Q: What does DFT (r2SCAN) give for a random alloy of Al0.254Pt0.746 [Fm-3m]?
A: The formation energy is -0.61 eV atom⁻¹.

Q: What does DFT (r2SCAN) give for tetragonal V2BaP2 [I4/mmm]?
A: The Ba-5d N(E_F) per eV per Ba atom is 0.093, the V-3d N(E_F) per eV per V atom is 0.16 and the P-3p N(E_F) per eV per P atom is 0.023.

Q: What does DFT (r2SCAN) give for CaAgZnGa2 [I-4m2]?
A: The ρλ along the worst axis is 11.6 ×10⁻¹⁶ Ω m².

Q: What does PET-OMat-S (machine-learned potential) give for Li4Ge4AsP3 [R3m]?
A: The formation energy is -0.33 eV atom⁻¹.

Q: What does PET-OMat-S (machine-learned potential) give for hexagonal ordered Ta0.5Nb0.5N [P-6]?
A: The formation energy is -1.14 eV atom⁻¹.

Task: estimate the DFT-PBEsol result for tetragonal ZnPd6Hf [P4/mmm] ((001) in-plane biaxial strain of +1.5%, no out-of-plane cell relaxation).
Answer: frequency of the lowest Γ-point optical mode (negative values denote imaginary frequencies) 98.55 cm⁻¹

Task: estimate the r2SCAN+rVV10 result for the Au(110) (Fm-3m)/Lu2O3(110) (Ia-3) interface (remark: this method failed a lab check: work of separation).
Answer: ideal work of separation (W_sep) 1.17 J m⁻²

Task: estimate the r2SCAN+rVV10 result for the orthorhombic PdO2 (110) surface [Pbcn].
Answer: VBM depth below vacuum 7.32 eV

Task: estimate the optB86b-vdW result for monoclinic C8H18N2O4 [C2/m] (P = 1 GPa) (remark: doubtful).
Answer: directionally averaged hole effective mass (harmonic mean) 3.876 m0

Q: What does DFT (r2SCAN) give for cubic TcYb2H6 [Fm-3m]?
A: The nearest-neighbour Tc–H distance is 1.76 angstrom and the nearest-neighbour Yb–H distance is 2.51 angstrom.

Task: estimate the r2SCAN+U result for monoclinic CoSrAs2O7 [P21/c].
Answer: one-dimensional r.m.s. amplitude of vibration of strontium atoms at 0 K 0.042 angstrom, one-dimensional r.m.s. amplitude of vibration of cobalt atoms at 0 K 0.043 angstrom, one-dimensional r.m.s. amplitude of vibration of arsenic atoms at 0 K 0.036 angstrom and one-dimensional r.m.s. amplitude of vibration of oxygen atoms at 0 K 0.060 angstrom

Q: What does hybrid DFT (HSE06) give for the rhombohedral Ti7Ca2O16 (02-21) surface [R-3] (O-terminated, with 3 O and Ti beneath, from the bulk band edges)?
A: The VBM depth below vacuum is 7.65 eV.